Compound & Space group & Functional & Result \\
\hline
RhBO3 & R-3c & DFT (r2SCAN) & density ρ 5.96 g cm⁻³; decomposition energy ΔEd (compound minus competing phases) -39 meV atom⁻¹; cohesive energy (E_coh) 5.79 eV atom⁻¹ \\
tetragonal Ag2CdSnTe4 & No. 121 & DFT (r2SCAN) & density ρ 5.85 g cm⁻³; decomposition energy ΔEd (compound minus competing phases) -4 meV atom⁻¹; cohesive energy (E_coh) 2.66 eV atom⁻¹ \\
monoclinic GeIrS & No. 14 & r²SCAN+rVV10 & density ρ 10.00 g cm⁻³; decomposition energy ΔEd (compound minus competing phases) 17 meV atom⁻¹; cohesive energy (E_coh) 5.45 eV atom⁻¹ \\
orthorhombic Sr2In3N2 & No. 71 & DFT (r2SCAN) & density ρ 6.15 g cm⁻³; decomposition energy ΔEd (compound minus competing phases) 37 meV atom⁻¹; cohesive energy (E_coh) 3.44 eV atom⁻¹; DOS(EF) 0.10 per eV per atom \\